Computed values

Crystal & Symmetry & Case & Theory & Remark & Result \\
\hline
AlC2Nb4 & Cmcm & - & DFT-r2SCAN & - & Nb–C nearest-neighbor distance 2.18 Å; Nb–Al nearest-neighbor distance 2.62 Å \\
MgAg2ZrSe4 & I-4 & +3.6% biaxial strain in the (001) plane & DFT-r2SCAN & - & average volume per atom 27.8 Å3/atom \\
CCoY & P42/mmc & - & DFT-r2SCAN & - & bulk modulus B 136 GPa \\
C14H12Cl2F3NO5 & P1 & - & r²SCAN+rVV10 & - & 2p-projected electron count per N site in the occupied bands 3.8; centre of gravity of the occupied N 2p states with respect to the top of the valence band -5.01 eV; 3p-projected electron count per Cl site in the occupied bands 5.0; centre of gravity of the occupied Cl 3p states with respect to the top of the valence band -2.69 eV; 2p-projected electron count per F site in the occupied bands 5.3; centre of gravity of the occupied F 2p states with respect to the top of the valence band -5.83 eV \\
Ag3F7Pb & Cm & - & DFT-r2SCAN & - & E_hull 29 meV/atom; atomization energy per atom 3.22 eV/atom; ρ 6.75 g/cc; SOC-corrected formation energy -1.588 eV/atom \\
CoSi64 & R-3m & - & DFT-r2SCAN & - & single-crystal elastic constant C11 197 GPa; single-crystal elastic constant C12 54.6 GPa; single-crystal elastic constant C13 42.8 GPa; single-crystal elastic constant C33 202 GPa; single-crystal elastic constant C44 58.7 GPa; single-crystal elastic constant C14 -12.4 GPa \\
alpha-TiNBr & Pmmn & - & r²SCAN+rVV10 and r²SCAN & - & effective LO phonon energy ħω_LO 64 meV \\
Ga2NiO4 & P-3m1 & - & TASK & - & largest on-site spin moment 1.702 Bohr magnetons \\
BaTe2 & I4/mcm & at 300 K & r²SCAN+rVV10 & - & lattice thermal conductivity 1.6 W/(m K); lattice contribution to thermal conductivity in the isotopically pure limit 1.6 W/(m K); κph with boundary scattering for 100 nm grains 1.3 W/(m K); phonon thermal diffusivity 1.5 mm²/s; CV per unit volume 1.05 MJ/(m³ K); heat-capacity-weighted anharmonic phonon linewidth as a percentage of frequency 2.6 \\
SrRh6Si4 & P-6m2 & - & DFT-r2SCAN & metallic, and in good metals electrons carry most of the heat & bulk modulus divided by modulus of rigidity 2.14; longitudinal wave velocity 6.20 km/s; transverse sound velocity 3.33 km/s; mean sound speed 3.71 km/s; θD 451 K; κ_min 1.2 W/(m K) \\
TaMnPt2 & P4/mmm & - & DFT-r2SCAN & - & 5d-projected electron count per Ta site in the occupied bands 4.0; Ta 5d-band center vs. EF (occupied states) -3.56 eV; 3d-projected electron count per Mn site in the occupied bands 5.7; Mn 3d-band center vs. EF (occupied states) -2.68 eV; 5d-projected electron count per Pt site in the occupied bands 8.9; Pt 5d-band center vs. EF (occupied states) -4.59 eV \\
AuMn5Ti6 & Immm & - & DFT-r2SCAN & - & g(EF) 0.90 per eV per atom \\
MgRhSc & I4mm & - & DFT-r2SCAN & - & color coordinate L* 73; CIELAB a* 1; color parameter b* 4; CIELAB chroma C* 4 \\
3R-S2W & R3m & - & r²SCAN+rVV10 and r²SCAN & - & highest electromechanical coupling k² in the thickness-shear mode 1.0 %; largest thin-film piezoelectric coefficient e31,f 0.42 C/m²; (e31,f²/ε)_max 1.5 GPa \\
Ba3B2N4 & P212121 & - & DFT-r2SCAN & - & powder SHG coefficient 0.03 pm/V; maximum second-order NLO coefficient d for co-polarized fundamental and SH waves 0.04 pm/V; Miller's ratio 0.001 pm/V \\
Ni2Ti4Zr & Cmmm & - & DFT-r2SCAN & - & theoretical band gap 0.00 eV \\
Al3Pt2Zn & Pmc21 & - & DFT-r2SCAN & - & formation energy from the elements -0.83 eV/atom \\
TaNbVO6 & P-31c & - & r²SCAN+U & - & principal EFG component Vzz at the Ta site 2.76 ×10²¹ V/m²; electric field gradient asymmetry η at the tantalum nucleus 0.10; absolute value of eQV_zz/h at the tantalum nucleus 212 MHz; highest-frequency Ta NQR line 45.3 MHz; principal EFG component Vzz at the Nb site -1.63 ×10²¹ V/m²; electric field gradient asymmetry η at the niobium nucleus 0.09 \\
Ca2La3Sb3O14 & R-3m & - & DFT-r2SCAN & - & highest polar LO phonon frequency 723 cm-1 \\
CGaMo2 MAX phase & - & - & DFT-HSE06 & - & formation energy from the elements -0.14 eV/atom \\
PdSn8Sr2 & P4/mmm & - & DFT-r2SCAN & - & g(EF) 0.36 per eV per atom \\
Ag3AsS4 & Pmn21 & F on the S site (F(S)), 2a site (0, 0.1, 0.61), most favorable growth conditions for the defect & r²SCAN with HSE06 band edges & further charges may be stable & ΔEf(q = +1) with the Fermi energy at the VBM 0.22 eV; ΔEf(q = -1) with the Fermi energy at the VBM 1.88 eV \\
Lu2O5Ti & Cmcm & - & DFT-r2SCAN & - & mean atoms-in-molecules (AIM) basin volume for Lu 12.4 Å^3; mean atoms-in-molecules (AIM) basin volume for Ti 7.3 Å^3; mean atoms-in-molecules (AIM) basin volume for O 15.7 Å^3 \\
Na2Pb2S3 & C2/m & +0.75% uniaxial strain along [001] & DFT-PBEsol & - & lowest Γ-point phonon frequency excluding acoustic modes (imaginary reported as negative) 45.36 cm-1; direction-averaged optical dielectric constant 6.721; zero-frequency electronic refractive index (directional average) 2.593 \\